[r2SCAN] KHf5Ta3Sb4S24 (P312): unit cell volume = 1088 Å³, number of atoms in the cell = 37, volume per atom = 29.40 Å³
[r2SCAN] TiW2Ni (No. 123): unit cell volume = 465.6 Å³, number of formula units Z = 8